Simulation summary

FeB in P-6m2 by HSE => volume of the unit cell 15.64 Å³, number of formula units Z 1, volume per atom 7.818 Å³
ZrTi2Nb in Pmm2 by r²SCAN => unit cell volume 75.56 Å³, number of formula units Z 1
double perovskite Sr2CaWO6 in P21/c by r²SCAN => volume of the unit cell 277.2 Å³, number of formula units Z 2
Pt2CuB in P63/mmc by r²SCAN => unit cell volume 101.4 Å³, number of atoms in the cell 8, volume per atom 12.68 Å³
Sc3TaRu4 in I4/mmm by r²SCAN => cell volume V (Z = 2) 256.8 Å³
Li2ZnSe2 in P-4m2 by r²SCAN+rVV10 => conventional cell volume 292.0 Å³, number of atoms in the cell 15
Al3SnCu2 in Fmm2 by r²SCAN+SOC => cell volume (Z = 4) 380.0 Å³, volume per atom 15.83 Å³
cubic HgTe in F-43m by GGA-PBEsol => unit cell volume 275.9 Å³, number of atoms in the cell 8
Bi2Ir3AsS3 in C2 by r²SCAN+D4 => cell volume 691.9 Å³, number of atoms in the cell 36
Ba2GaTiTe5 in Cmc21 by r²SCAN+rVV10 => volume of the conventional unit cell 1208 Å³, number of atoms in the cell 36, volume per atom 33.55 Å³
InTe in P63/mmc by PET-OMat-S (machine-learned potential) => unit cell volume 126.1 Å³, number of atoms in the cell 4, volume per atom 31.53 Å³
LiMnOF in P3m1 by r²SCAN+U => unit cell volume (Z = 1) 48.96 Å³
CeIr2Pt2B4 in P-4 by r²SCAN => unit cell volume 241.4 Å³, number of atoms in the cell 18
monoclinic NaOH in P21/m by GGA-PBE => cell volume V (Z = 2) 66.76 Å³
K2SrOsO6 in Fm-3m by GGA-PBEsol => unit cell volume (Z = 4) 626.4 Å³
Th6BSe3S2 in C2/m by r²SCAN => conventional cell volume (24 atoms) 595.9 Å³
BaNiGe3 in Cmcm by r²SCAN => volume of the unit cell (20 atoms) 409.6 Å³
Rb2MgGeS4 in I-42m by B1WC => cell volume (16 atoms) 400.1 Å³, volume per atom 25.01 Å³
AgAl in P-6m2 by optB88-vdW => volume of the conventional unit cell 34.76 Å³, number of formula units Z 1
RuMo in R-3m by DFT-LDA => conventional cell volume (hexagonal axes) 85.07 Å³, number of formula units Z 3, volume per atom 14.18 Å³
Al3GaSb2As2 in Fmm2 by GGA-PBE => unit cell volume (32 atoms) 857.3 Å³
LaScO2S in P4mm by PET-OMat-S (machine-learned potential) => unit cell volume (Z = 1) 92.84 Å³, volume per atom 18.57 Å³
PbSnS2 in R-3m by GGA-PBEsol => volume of the conventional unit cell (hexagonal axes) 296.0 Å³, number of formula units Z 3, volume per atom 24.66 Å³
Zr2GaSb3 in P-4m2 by PET-MAD-S 1.6 (machine-learned potential) => volume of the unit cell 136.2 Å³, number of atoms in the cell 6